DFT results

- Hg2P3Cl in C2/c: r2SCAN+SOC S (undoped, 900 K) -225 μV K⁻¹
- Ca6As2PI3 in C2/m: HSE computed energy gap 2.24 eV
- intermetallic DyTl3 in Pm-3m: r²SCAN Dy 5d PDOS at E_F (states/eV/Dy atom) 0.68, Tl 6s PDOS at E_F (states/eV/Tl atom) 0.072, Tl 6p PDOS at E_F (states/eV/Tl atom) 0.30
- Al4As2Se3 in Pc: r2SCAN+rVV10 formation energy -0.82 eV per atom
- SrCaZnP2 (strontium calcium zinc phosphide) in Cmc21: r²SCAN (remark: signs depend on the cell's orientation) Pockels tensor component r33 0.85 pm/V, Pockels tensor component r23 -0.76 pm/V, Pockels tensor component r13 -0.25 pm/V, Pockels tensor component r42 -0.25 pm/V, Pockels tensor component r51 0.19 pm/V
- MgCdSi2P4 in I-4, +1.2% biaxial strain in the (001) plane: GGA-PBEsol lowest optical phonon frequency at Γ (imaginary shown as negative) 83.59 1/cm
- I4/mmm Ba2PbO4(001) on P-3m1 BaMg2P2(10-11): r2SCAN+rVV10 with HSE06 band edges valence band offset ΔE_v (positive if lower in the substrate) -2.29 eV, conduction band offset ΔE_c (positive if lower in the substrate) -1.63 eV
- zircon-type ScVO4 in I41/amd, electrons: HSE06+SOC S (900 K, doping 1e+18 cm⁻³) -649 μV K⁻¹, S (900 K, doping 1e+19 cm⁻³) -451 μV K⁻¹, S (900 K, doping 1e+20 cm⁻³) -258 μV K⁻¹, S (900 K, doping 1e+21 cm⁻³) -96 μV K⁻¹
- alpha-Al2O3 in R-3c, Ca on Al's site next to Ga on Al's site: r²SCAN ε(2+/+) − E_v -0.27 eV, ε(+/0) − E_v 0.08 eV, ε(0/-) − E_v 0.46 eV
- Te6O11Cl2 in Cmcm: r2SCAN+rVV10 energy above the ground-state hull 0.0 meV atom⁻¹, E_coh per atom 3.68 eV per atom, mass density 5.52 g cm⁻³, DFT+SOC formation energy -1.087 eV per atom; vs experimental value: density 5.52 g/cm³ (X-ray density)
- LaYBr6 (lanthanum yttrium bromide) in C2/m: r2SCAN+rVV10 formation energy -2.13 eV per atom
- Ho4N2S3 in C2/m: HSE (remark: 4f levels left out) computed min. direct gap 2.35 eV